Computed values

compound	symmetry	case	functional	remark	result
tetragonal Ag8Si	#139	-	DFT-r2SCAN	-	principal EFG component Vzz at the Si site -0.11 ×10²¹ V/m²; asymmetry parameter of the electric field gradient at Si 0.00
YTeF	P4/nmm	-	DFT-r2SCAN	-	basal-plane hole effective mass 0.35 m₀; mh* along c 12 m₀
tetragonal VMnAl2	#123	-	DFT-r2SCAN	doubtful	volume per atom 14.0 Å³/atom
P3221 SiO2(10-10) on Im-3m Mo(110)	-	-	r2SCAN+rVV10	this method missed its lab check	electronic contribution to the film's out-of-plane dielectric constant 2.43
MgPtAu2O4	P2/m	holes	r2SCAN with spin–orbit coupling	The undoped crystal's own electrons and holes change the coefficient by 10 μV/K or more up to 10¹⁹ per cm³ at 300 K, up to 10¹⁹ at 600 K and up to 10²⁰ at 900 K, and the second set's often at heavier doping and lower temperature too. Those values hang on the gap, and on giving electrons and holes the same relaxation time. r2SCAN usually makes a gap too narrow. HSE06 gives these bands a gap of 0.75 eV	thermopower at 900 K for a doping level of 1e+18 cm⁻³ 17 μV K⁻¹; thermopower at 900 K for a doping level of 1e+19 cm⁻³ 31 μV K⁻¹; thermopower at 900 K for a doping level of 1e+20 cm⁻³ 117 μV K⁻¹; thermopower at 900 K for a doping level of 1e+21 cm⁻³ 99 μV K⁻¹
monoclinic Pd4Pt3In	#12	-	DFT-r2SCAN	-	incompressibility 202 GPa
triclinic Mn2Pt3Pd3	#1	-	PBEsol+DMFT	-	largest screened d-shell local moment in the paramagnetic phase 3.838 μB; maximum instantaneous local moment of a d shell 3.951 μB
tetragonal NdFe4Al8	#139	-	DFT-r2SCAN	-	volume per atom 14.9 Å³/atom